Compound & Space group & Theory & Density of states at the Fermi level [per eV per atom] \\
\hline
Bi2TaTi4 & I4/mcm & DFT-r2SCAN & 0.72 \\
Ca3Ni2Al2 & Pbcm & DFT-r2SCAN & 0.60 \\
In5Sb & Amm2 & DFT-r2SCAN & 0.37 \\
Ag3Sc3AlSe8 & R-3m & DFT-r2SCAN & 0.28 \\
BaLaSe2 & P63/mmc & r2SCAN+rVV10 & 0.50 \\